Crystal	Symmetry	Theory	Remark	Result
Sr₅Sn₂N₆	C2/c	DFT-HSE06	-	net magnetic moment 0.00 μB per formula unit
Li₄MgHg	P2₁/m	DFT-r2SCAN	-	total spin moment 0.00 μB/formula unit
EuPd₃B	Pm3̄m	TASK	other calculations of this phase find no net moment	total magnetic moment 6.91 μB/formula unit
Tl₃PbZrSe₄I	P4₁	r²SCAN+rVV10	-	net moment per formula unit 0.00 μB
La₅Ni₂Sn	Ima2	DFT-PBEsol	-	net moment 0.00 μB/formula unit
Cs11O3Te2	R-3c	r²SCAN+rVV10	-	magnetic moment 0.00 μB per formula unit
hilgardite-type Pb₂B₅O₉I	-	DFT-r2SCAN	-	net magnetic moment 0.00 μB per formula unit
LaCoAgSi₂	F222	DFT-HSE06	another spin order may be lower	total spin moment per formula unit 1.76 μB